r²SCAN+rVV10 predicts that Tl₃YSn₂Se₆ (thallium yttrium tin selenide) (C2/m) has a real part ε1 of the complex permittivity for 633 nm light of 11 and an imaginary relative permittivity (2nk) at 633 nm of 7.4.

PBEsol gives the Mg-Ca compound Mg₃Ca (Fm-3m) a B0 of 32 GPa.

r2SCAN gives the XPS Cu 2p signal of 3R beta-CuSCN (reference: copper, in space group 225) a binding energy EB (E_VBM = 0) of 932.87 eV, a core-level shift of 0.17 eV, a core-level shift in the initial-state approximation of -1.08 eV and a final-state part of the XPS binding energy shift of 1.25 eV.

r2SCAN gives Sc₃AsTe (Pnma) a B0 of 82 GPa.

r2SCAN gives Mg2MnSc2S6 (C2/m) a C46 of 2.3 GPa.

r2SCAN predicts that LiLa₂HfS₅ (lithium lanthanum hafnium sulfide) (Cmc2₁) has a computed band-gap energy of 0.00 eV.

r²SCAN with HSE06 band edges predicts that the Al_Be defect in CdBeSe₂ (cadmium beryllium selenide) (Pna2₁) (at the chemical potential limit most favorable to the defect) has a formation energy (EF = Eg/2) of -0.17 eV.

r2SCAN predicts that CrTa₃Se₆ (chromium tantalum selenide) (P6₃22) has a volumetric mass density of 8.78 g/cm3, a formation energy with respect to competing phases of -1 meV per atom, an atomisation energy per atom of 5.18 eV atom⁻¹ and a Fermi-level density of states of 0.29 per eV per atom.